Na2O (Fm-3m) | PET-OMat (a learned potential that was trained on PBE), at its own relaxed structure and not DFT's | unit-cell volume 174.6 Å³ | number of atoms in the cell 12